- Na2NiO3 (Fddd): r²SCAN+U electron density of states mass 5.4 m_e, effective density of conduction states at 300 K 3.2e+20 per cm³, distance to the next conduction band 0.04 eV, hole mass 12 m_e, hole density of states mass 16 m_e, effective density of valence states at 300 K 1.6e+21 per cm³
- C16H26B2N2O8 (P1): r²SCAN+rVV10 electron density of states mass 15 m_e, effective density of conduction states at 300 K 1.5e+21 per cm³, distance to the next conduction band 0.69 eV, hole mass 16 m_e, hole density of states mass 11 m_e, effective density of valence states at 300 K 9.2e+20 per cm³
- AcCs3S9U2 (P-3m1): r²SCAN+rVV10 electron density of states mass 27 m_e, effective density of conduction states at 300 K 3.6e+21 per cm³, distance to the next conduction band 0.00 eV, hole mass 0.79 m_e, hole density of states mass 3.7 m_e, effective density of valence states at 300 K 1.8e+20 per cm³
- CsKTl2Te2 (P-3m1): r²SCAN+rVV10 electron density of states mass 1.7 m_e, effective density of conduction states at 300 K 5.6e+19 per cm³, distance to the next conduction band 0.65 eV, hole mass 0.79 m_e, hole density of states mass 2.0 m_e, effective density of valence states at 300 K 7.2e+19 per cm³